DFT results

With DFT (r2SCAN), we obtain for SnGe (F-43m) a unit cell volume of 230.0 Å³ and a number of atoms in the cell of 8.